Computed values

Formula; Symmetry; System; Theory; Result
KLi2As; Fm-3m; gap: HSE06, wavelength: 589, thickness: 500; an independent-particle absorption spectrum (PBE, shifted to HSE06's gap); "calculated blueshift of the optical absorption onset from the electronic band gap 0.02 eV; polarization-dependent absorption edge shift 0.00 eV; linear absorption coefficient at a wavelength of 589 nm 0.00 per μm; theoretical maximum solar cell efficiency for a film 500 nm thick 16.7 %"
ordered CsIn₀.₅Al₀.₅F₃; Fm3̄m; gap: HSE06, wavelength: 193, thickness: 500; an independent-particle absorption spectrum (r2SCAN, shifted to HSE06's gap); "calculated blueshift of the optical absorption onset from the electronic band gap 0.24 eV; polarization-dependent absorption edge shift 0.00 eV; linear absorption coefficient at a wavelength of 193 nm 119.85 per μm; theoretical maximum solar cell efficiency for a film 500 nm thick 0.0 %; real refractive index (193 nm) 0.060; optical birefringence at 193 nm 0.000"
Ba2 F2 P2 Sn1; P4̄m2; gap: HSE06, wavelength: 589, thickness: 500; an independent-particle absorption spectrum (r2SCAN, shifted to HSE06's gap); "calculated blueshift of the optical absorption onset from the electronic band gap 0.10 eV; polarization-dependent absorption edge shift 0.82 eV; linear absorption coefficient at a wavelength of 589 nm 1.38 per μm; theoretical maximum solar cell efficiency for a film 500 nm thick 28.4 %"
Cs2Na2BeP2; R-3m; gap: HSE06, wavelength: 589, thickness: 500; an independent-particle absorption spectrum (r2SCAN, shifted to HSE06's gap); "calculated blueshift of the optical absorption onset from the electronic band gap 0.63 eV; polarization-dependent absorption edge shift 0.09 eV; linear absorption coefficient at a wavelength of 589 nm 0.59 per μm; theoretical maximum solar cell efficiency for a film 500 nm thick 15.2 %"